crystal	space group	theory	result
TaSbS5	Cmcm, no. 63	SevenNet-0 (machine-learned potential)	volume of the unit cell 966.0 Å³; number of formula units Z 4; volume per atom 34.50 Å³
Au8Pd3	C2/m, no. 12	PBEsol	volume of the unit cell 357.7 Å³; number of atoms in the cell 22
NiTi	Immm, no. 71	r²SCAN	volume of the unit cell (12 atoms) 163.6 Å³
1T-NbTe2	P-3m1, no. 164	optB88-vdW	volume of the unit cell 83.53 Å³; number of atoms in the cell 3
θ-Al13Fe4	C2/m, no. 12	HSE06	volume of the unit cell 1513 Å³; number of atoms in the cell 102
Al4Be4C5	R3m, no. 160	PBE	volume of the unit cell (hexagonal axes) 367.8 Å³; number of atoms in the cell 39; volume per atom 9.430 Å³
BeB2C2	Pnnm	OFR2	volume of the unit cell 75.80 Å³; number of atoms in the cell 10
Zn6P3As	R-3m, no. 166	r²SCAN	volume of the unit cell (hexagonal axes) 554.2 Å³; number of formula units Z 3
Al5Ni2Zr	I4/mmm, no. 139	PBEsol	volume of the unit cell (Z = 2) 230.1 Å³
Zr2Sn	I4/mmm	PET-MAD-S 1.6 (machine-learned potential)	volume of the unit cell 277.5 Å³; number of formula units Z 4
Ta5Ru	Cmmm	GAM	volume of the unit cell 208.3 Å³; number of formula units Z 2
NbSe2	P63/mmc, no. 194	PBE+D3(BJ)	volume of the unit cell (6 atoms) 123.6 Å³
GaInZr4C2	R-3m, no. 166	HSE06	volume of the unit cell (hexagonal axes) 419.9 Å³; number of formula units Z 3
Sn2Hg2BaK	P-3m1, no. 164	r²SCAN	volume of the unit cell 205.9 Å³; number of atoms in the cell 6; volume per atom 34.32 Å³
ordered Hf0.5Ti0.5O2	P-1, no. 2	r²SCAN	volume of the unit cell (12 atoms) 130.2 Å³
double perovskite IrZnLa2O6	-	r²SCAN	volume of the unit cell (Z = 2) 252.0 Å³
face-centered cubic Pd	-	PBE	volume of the unit cell 61.17 Å³; number of atoms in the cell 4; volume per atom 15.29 Å³
Fe2Ge2O7	C2/m	HSE06	volume of the unit cell 254.1 Å³; number of atoms in the cell 22
palmierite-type Nb2Ba3O8	-	HSE06	volume of the unit cell (hexagonal axes, 39 atoms) 681.1 Å³
ordered Ba0.6Ca0.4O	Cm, no. 8	r²SCAN	volume of the unit cell 733.2 Å³; number of atoms in the cell 40
CaCs2H2F2	I4/mmm, no. 139	r²SCAN+rVV10	volume of the unit cell (14 atoms) 308.7 Å³
PbCdRh2Ge2	Cm, no. 8	SevenNet-0 (machine-learned potential)	volume of the unit cell 224.9 Å³; number of atoms in the cell 12
Ni4FeCuO8	F-43m, no. 216	PBE+U	volume of the unit cell 576.8 Å³; number of atoms in the cell 56
ScAlSi	Pnma	r²SCAN	volume of the unit cell 204.1 Å³; number of formula units Z 4